crystal	space group	theory	result
rubidium osmium fluoride (RbOsF₆)	R3̄	r2SCAN	cell volume (hexagonal axes, Z = 3) 380.9 Å³
WPt2	Immm	HSE12	unit cell volume 89.77 Å³; number of atoms in the cell 6
Cd2SeTe	P3m1	PBE	unit cell volume 132.3 Å³; number of atoms in the cell 4
Ca8Au3Si12	Amm2	r2SCAN	unit cell volume 1002 Å³; number of formula units Z 2
Al₄As₂NSb	R3m	MACE-MPA-0 (machine-learned potential)	unit-cell volume (hexagonal axes) 511.1 Å³; number of formula units Z 3
K₂Na₂O₃	P6̄m2	HSE06	cell volume (7 atoms) 113.9 Å³
NaZnSb	P63/mmc	r²SCAN+rVV10	unit-cell volume 151.0 Å³; number of atoms in the cell 6
CK₂Pb₂S	P3m1	LDA	conventional cell volume 150.3 Å³; number of formula units Z 1
zinc palladium oxide (ZnPd₃O₇)	Pnma	r2SCAN	volume of the conventional unit cell (Z = 4) 536.4 Å³
BMoNdO₆	P2₁	r²SCAN+rVV10	unit-cell volume 220.1 Å³; number of formula units Z 2; volume per atom 12.23 Å³
potassium tungsten chloride (K₂WCl₆)	Fm3̄m	PET-OMat-S (machine-learned potential)	unit cell volume 1020 Å³; number of formula units Z 4
TeSe2	R-3m	optPBE-vdW	unit cell volume (hexagonal axes, Z = 3) 266.0 Å³
hafnium platinum telluride (HfPtTe₄)	C2/m	PBE+D3(BJ)	unit cell volume 328.3 Å³; number of atoms in the cell 12
magnesium zinc oxide (MgZn₆O₇)	C2/m	PBEsol	unit cell volume (28 atoms) 271.6 Å³; volume per atom 9.701 Å³
CdHgS₂Te₄Zn₄	C222	LDA	unit cell volume (24 atoms) 626.4 Å³
Nb4SnC2P	P-6m2	r2SCAN	unit cell volume (Z = 1) 118.5 Å³
intermetallic Mg₂Sc₂Ni	Fmmm	MACE-MPA-0 (machine-learned potential)	unit cell volume 408.8 Å³; number of formula units Z 4
OSb₂Se₂	C2/m	vdW-DF3-opt2	unit cell volume 476.0 Å³; number of formula units Z 4
ilmenite KO₃Sb	-	r2SCAN	unit cell volume (hexagonal axes) 461.8 Å³; number of atoms in the cell 30
intermetallic Zr₂NbRh₂	Immm	PBEsol	unit cell volume 184.3 Å³; number of atoms in the cell 10; volume per atom 18.43 Å³
CrGaGeS₅	P1	r²SCAN+rVV10	volume of the conventional unit cell (48 atoms) 997.9 Å³
yttrium hafnium oxide (Y₂Hf₂O₇)	C2/m	PBEsol	conventional cell volume (22 atoms) 351.1 Å³
barium indium gallium oxide (Ba₆InGaO₁₀)	I4̄2m	HSE06	volume of the conventional unit cell 637.1 Å³; number of formula units Z 2
intermetallic AgAl	Fd3̄m	EAM (force field)	cell volume V 532.6 Å³; number of formula units Z 16; volume per atom 16.64 Å³
orthorhombic GdMnO₃	-	r²SCAN+U	volume of the conventional unit cell (20 atoms) 233.2 Å³
beryllium cadmium zinc telluride (Be₃CdZn₂Te₆)	P3m1	PET-OMat-S (machine-learned potential)	unit cell volume 325.2 Å³; number of atoms in the cell 12
Bi₂SSb₂Te₅	Pm	PBE+D3(BJ)	conventional cell volume 315.0 Å³; number of formula units Z 1
Cl₂FSc	Immm	r2SCAN	volume of the conventional unit cell 182.4 Å³; number of atoms in the cell 8; volume per atom 22.80 Å³
Mg3SeO6	R-3	r2SCAN	cell volume V (hexagonal axes, Z = 6) 610.8 Å³; volume per atom 10.18 Å³
vanadium oxide (V₂O₅)	Pmmn	HSE06	volume of the conventional unit cell (14 atoms) 193.5 Å³
Zr6PtPd	Pm-3	r²SCAN+SOC	unit cell volume (Z = 1) 162.4 Å³
diamond (C)	-	r²SCAN+rVV10	unit cell volume (8 atoms) 45.04 Å³